Y7 Zn3 in Amm2, orthorhombic was studied in r2SCAN, where its magnetic moment per atom equals 0.0 Bohr magnetons per atom. IrRhCoCu in P3m1 was studied in r2SCAN, where its magnetic moment per atom equals 0.8 Bohr magnetons per atom. Within r2SCAN, ScOsP in P-62m is found to have a magnetic moment per atom of 0.0 Bohr magnetons per atom. Within r2SCAN+D3(BJ)-ATM, a (1 1 0) slab of Ir1 Li4 O4 in I4/m, tetragonal (film 10.1 angstroms in thickness) (remark: not the ground state) is found to have a magnetic moment per atom of 0.3 Bohr magnetons per atom. rubidium iron molybdate in P-3m1, trigonal was studied in revTPSS (remark: in its own antiferromagnetic order), where its magnetic moment per atom equals 0.0 Bohr magnetons per atom. Within r2SCAN+U, F1 O5 Ti3 in P-1, triclinic is found to have a magnetic moment per atom of 0.1 Bohr magnetons per atom. Within BEEF-vdW, Co1 Hf1 In1 Pd1 in P4_2/mmc, tetragonal (remark: doubtful) is found to have a magnetic moment per atom of 0.2 Bohr magnetons per atom. B2 Fe5 Ti3 in P4/mbm, tetragonal was studied in r2SCAN, where its magnetic moment per atom equals 0.3 Bohr magnetons per atom. F6 Mo1 Na2 in P-31m, trigonal ((10-10) biaxial strain, ε = +1.5%) was studied in r2SCAN, where its magnetic moment per atom equals 0.2 Bohr magnetons per atom. spinel cadmium thiochromite was studied in rVV10, where its magnetic moment per atom equals 0.9 Bohr magnetons per atom. Measurements on it find a saturation moment per atom of 0.86 μB (spinel). Al3 As2 Li1 Si1 in P3m1, trigonal was studied in r2SCAN, where its magnetic moment per atom equals 0.0 Bohr magnetons per atom. Within r2SCAN, Ag3 Sc4 Zr1 in P4/mmm, tetragonal is found to have a magnetic moment per atom of 0.0 Bohr magnetons per atom. Within r2SCAN+U, Mn1 Mo1 O8 Pa2 in I-4m2, tetragonal is found to have a magnetic moment per atom of 0.2 Bohr magnetons per atom. NiPdAg in P4/nmm was studied in r2SCAN, where its magnetic moment per atom equals 0.3 Bohr magnetons per atom. Within HSE06, Al1 Bi4 In3 in P-43m, cubic is found to have a magnetic moment per atom of 0.0 Bohr magnetons per atom. Ba3 Co1 O9 Tc2 in C2/m, monoclinic was studied in r2SCAN+U, where its magnetic moment per atom equals 0.0 Bohr magnetons per atom. gamma′-tetracobalt nitride ((001)-plane biaxial strain: +2.25%, cell clamped out of plane) was studied in PBEsol, where its magnetic moment per atom equals 1.3 Bohr magnetons per atom. Ag1 Rh2 Y6 in Immm, orthorhombic was studied in r2SCAN, where its magnetic moment per atom equals 0.1 Bohr magnetons per atom. Li3 O8 P2 V1 in C2/m, monoclinic was studied in r2SCAN+U, where its magnetic moment per atom equals 0.0 Bohr magnetons per atom. Within r2SCAN, Rh1 S3 U1 in Pnma, orthorhombic is found to have a magnetic moment per atom of 0.0 Bohr magnetons per atom. Within r2SCAN+rVV10, Ba2Sr4Sb3F2 in I4/mmm is found to have a magnetic moment per atom of 0.0 Bohr magnetons per atom. La2ZnCoO6 in R-3 was studied in r2SCAN+U, where its magnetic moment per atom equals 0.0 Bohr magnetons per atom. Ge1 W7 in Im-3m, cubic was studied in r2SCAN (remark: the magnetic order is undecided), where its magnetic moment per atom equals 0.1 Bohr magnetons per atom. Within r2SCAN, B1 Cu3 O5 in P2_1/c, monoclinic is found to have a magnetic moment per atom of 0.0 Bohr magnetons per atom. Within r2SCAN+rVV10, C4H14Cl4CuN2 in P2_1/c, monoclinic is found to have a magnetic moment per atom of 0.0 Bohr magnetons per atom. Within r2SCAN+rVV10, Pu3 Rb4 S8 Zr1 in R-3m, rhombohedral is found to have a magnetic moment per atom of 1.0 Bohr magnetons per atom. Within r2SCAN, Al2 Mn1 Ti1 in Cmcm, orthorhombic is found to have a magnetic moment per atom of 0.7 Bohr magnetons per atom. Within r2SCAN+U, Ga3 Mn1 O6 in P1, triclinic (remark: the magnetic order is undecided) is found to have a magnetic moment per atom of 0.0 Bohr magnetons per atom. Within optB86b-vdW, Ca1 Li6 Te4 in P4_2/nmc, tetragonal is found to have a magnetic moment per atom of 0.0 Bohr magnetons per atom. Within r2SCAN, Pb2MgNpO8 in Cmmm is found to have a magnetic moment per atom of 0.0 Bohr magnetons per atom. Al2 Fe3 Sn1 in P-3m1, trigonal was studied in r2SCAN, where its magnetic moment per atom equals 1.0 Bohr magnetons per atom. scheelite-type lutetium vanadate was studied in HSE06, where its magnetic moment per atom equals 0.0 Bohr magnetons per atom.